orthorhombic Sr3CaO4 [Cmmm], substitutional chlorine impurity at the oxygen site (ClO), 4h site at (0.26, 0, 0.5), under the most favorable growth conditions for the defect
functional: r2SCAN with HSE06 band edges
defect formation energy of the +1 charge state for EF at the valence band edge: -2.55 eV
defect formation energy of the 0 charge state for EF at the valence band edge: 2.24 eV